Q: What does r²SCAN give for Y4PdAg [F-43m, #216]?
A: The optical dielectric constant (real part, 633 nm) is -0.40 and the imaginary part of the dielectric constant at a wavelength of 633 nm is 21.

Task: estimate the HSE06 result for Ca2CoIrO6 [P-1, #2].
Answer: largest unsigned sphere-projected magnetic moment among cobalt sites 2.60 μ_B, largest unsigned sphere-projected magnetic moment among iridium sites 1.21 μ_B and largest unsigned sphere-projected magnetic moment among oxygen sites 0.19 μ_B

Q: What does r²SCAN+rVV10 give for Cd4BeSe5 [I-4, #82]?
A: The electron eff. mass (ab plane) is 0.14 m_0 and the electron effective mass along c is 0.13 m_0.

Q: What does r²SCAN give for Sr2Pd4CuSi3 [P-4m2, #115]?
A: The free-carrier plasma frequency is 4.76 eV, the rms band velocity at the Fermi level is 5.79 ×10⁵ m/s, the product of resistivity and mean free path is 13.0 ×10⁻¹⁶ Ω m², the smallest principal plasma frequency is 3.46 eV, the ħω_p (max) is 5.29 eV and the ρλ along the most favorable axis is 10.4 ×10⁻¹⁶ Ω m².

Q: What does r²SCAN+U shifted to the HSE06 gap give for RbV(HPO3)2 [Cmc2_1, #36]?
A: The refractive index extrapolated to infinite wavelength is 1.65, the optical permittivity ε_opt is 2.72, the 589 nm refractive index is 1.67, the Δn(λ → ∞) is 0.073, the double refraction for 589 nm light is 0.084 and the Abbe no. is 36.

Task: estimate the r²SCAN result for KAl(NH2)4 [C2221].
Answer: distance to the convex hull 0.0 meV per atom, cohesive energy E_c 3.59 eV per atom and density 1.53 g/cc
When KAl(NH2)4 (α, orthorhombic) is measured, the density is 1.47 g/cm³ (calculated from X-ray cell).

Q: What does PBEsol+SOC give for MnCo3Ga4 [P4/mmm, #123] (+1% [001] uniaxial strain)?
A: The D(E) averaged from about 0.2 eV below to about 0.2 eV above E_F is 0.570 states/eV per atom, the largest on-site spin moment is 2.518 μ_B and the maximum absolute site-resolved orbital moment m_orb is 0.026 μ_B.

Task: estimate the r²SCAN+rVV10 result for ordered Hf0.25Zr0.75Se2 [R-3m, #166].
Answer: electron effective mass 0.51 m_0